{"compound": "orthorhombic Nb1 Pt2", "space_group": "Immm", "method": "PBEsol with spin–orbit coupling", "electron–phonon coupling constant λ": 0.40, "Σλ_ν/λ for the three lowest phonon branches (ν = 1–3) [%]": 36, "superconducting critical temperature Tc [K]": 0.28, "Tc^aniso [K]": 0.36, "McMillan Tc [K]": 0.31, "critical temperature Tc estimated with the Allen–Dynes equation [K]": 0.32}